## HfFe2Co2Al8 (C2/m), double counting: fixed, bands: r2scan, kelvin: 600
r2SCAN+DMFT at 600 K with a fixed double counting, paramagnetic results
band gap of the paramagnetic state from DMFT: 0.0 eV
largest screened local moment along one axis from paramagnetic DMFT: 0.86 μ_B
largest equal-time local moment along one axis in DMFT: 1.82 μ_B

## iron palladium antimonide FePdSb2 (P-3m1, no. 164), double counting: fixed, bands: r2scan, kelvin: 600
r2SCAN+DMFT at 600 K with a fixed double counting, paramagnetic results
band gap of the paramagnetic state from DMFT: 0.0 eV
largest screened local moment along one axis from paramagnetic DMFT: 1.24 μ_B
largest equal-time local moment along one axis in DMFT: 2.07 μ_B

## titanium rhodium arsenide TiRhAs (Pnma, no. 62)
r2SCAN+DMFT at 600 K with a fixed double counting, paramagnetic results
band gap of the paramagnetic state from DMFT: 0.0 eV
DMFT local moment μ_loc (instantaneous): 1.571 μ_B
DMFT persistent local moment: 0.02 μ_B

## intermetallic Co3Rh4ZnAl4 (P4/mmm, no. 123), double counting: fixed, bands: r2scan, kelvin: 600
r2SCAN+DMFT at 600 K with a fixed double counting, paramagnetic results
band gap of the paramagnetic state from DMFT: 0.0 eV
largest screened local moment along one axis from paramagnetic DMFT: 1.27 μ_B
largest equal-time local moment along one axis in DMFT: 1.74 μ_B